## MgTa (Pmma)
r²SCAN results
total magnetic moment: 0.00 μB per formula unit

## C1 Se1 Te1 Th2 (#156)
r²SCAN+D4 results
total magnetic moment: 0.00 μB/formula unit

## C1 Ga24 Ge5 O48 (#10)
r²SCANh results
net moment: 0.00 μB/formula unit

## Se4 Te1 Ti1 (#36)
optB86b-vdW results
net moment: 0.00 μB per formula unit

## BaFeC (P4/nmm)
r²SCAN+rVV10 results
total magnetic moment per formula unit: 0.00 μB

## Mn1 O1 (#8)
PBEsol+SOC results
net moment: 0.00 μB per formula unit

## Br1 Cl1 (#144)
HSE06+D3 results
total spin moment per formula unit: 0.00 μB

## Fe3 Zn1 (#65)
r²SCAN results
remark: the magnetic order is undecided
total magnetic moment: 0.00 μB per formula unit

## Al2 S4 Zn1 (#1)
r²SCAN results
total magnetic moment: 0.00 μB/formula unit

## Al1 F4 In1 (#5)
GGA-PBE results
total magnetic moment per formula unit: 0.00 μB

## Bi1 Cr2 O6 Tl1 (#25)
GGA-PBEsol results
remark: another spin order may be lower
magnetic moment per formula unit: 4.0 μB

## Fe1 Mg1 O4 Pb2 (#47)
r²SCAN results
remark: another spin order may be lower
magnetic moment per formula unit: 3.50 μB

## In1 Lu2 Pd4 Zn1 (#123)
GGA-PBE results
net moment: 0.00 μB/formula unit

## Fe1 Mg1 Mn1 V1 (#131)
r²SCAN-L results
remark: doubtful; another spin order may be lower
total magnetic moment per formula unit: 3.40 μB

## Co1 Fe4 Mn1 Si2 (#160)
r²SCAN results
magnetic moment: 11.98 μB per formula unit

## Ba1 H3 Li1 (#221)
r²SCAN results
magnetic moment: 0.00 μB/formula unit

## Ta6V8Ge3C10As3 (Pm)
r²SCAN results
remark: the magnetic order is undecided
magnetic moment: 0.80 μB/formula unit

## Hf1 Te6 Ti1 V1 (#156)
LDA results
remark: another spin order may be lower
magnetic moment per formula unit: 1.18 μB

## La1 Pd4 Te2 (#136)
r²SCAN results
net magnetic moment: 0.00 μB per formula unit

## Co1 Rh4 (#87)
r²SCAN results
remark: another spin order may be lower
net magnetic moment: 3.57 μB per formula unit

## Co1 I2 O8 (#148)
rev-vdW-DF2 results
remark: another spin order may be lower
magnetic moment: 0.64 μB per formula unit

## Mg1 Ni1 O2 (#47)
LDA+U results
total spin moment per formula unit: 0.00 μB

## Ca8 Ge1 O24 Ti7 (#87)
HSE results
net moment: 0.00 μB per formula unit

## Mn2C (Pnnm)
PBEsol+SOC results
total magnetic moment: 4.51 μB per formula unit

## B2O3 (P-62c)
r²SCANh results
magnetic moment: 0.00 μB/formula unit

## In7 Te10 (#155)
r²SCAN+rVV10 results
total magnetic moment per formula unit: 0.00 μB

## Cl1 F6 Ga2 Tl1 (#8)
r²SCAN results
magnetic moment: 0.00 μB/formula unit

## B2 TiCo (#221)
GGA-PBE results
magnetic moment per formula unit: 0.87 μB

## Ac2 Al1 Ru1 (#59)
r²SCAN+rVV10 results
magnetic moment: 0.00 μB/formula unit

## Au2 Ba1 Pt3 (#191)
r²SCAN results
net magnetic moment per formula unit: 0.00 μB

## LiCuMn2O4 (C2/m)
r²SCAN+U results
total magnetic moment: 0.00 μB per formula unit

## Cu2 Se1 (#12)
r²SCAN+rVV10 results
total magnetic moment: 0.00 μB/formula unit